Task: estimate the DFT (r2SCAN) result for orthorhombic SnAgCa3 (Cmcm).
Answer: mean Bader charge (Ca) 1.26 e, mean Bader charge (Ag) -1.65 e and mean Bader charge (Sn) -2.13 e

Q: What does DFT (r2SCAN) give for the (010) triclinic W3MgK4O12 surface (P-1) (O-terminated, with K beneath)?
A: The filled surface states above valence top is 0.26 eV and the tensile surface stress averaged over directions is 0.1 N/m.